Crystal & Symmetry & Case & Theory & Result \\
\hline
CdRh$_2$Fe & P4/mmm & - & r2SCAN meta-GGA & volume 14.8 Å³ per atom \\
TaMo2Be2 & P4/mbm & (201) surface & r2SCAN meta-GGA & work function 4.69 eV \\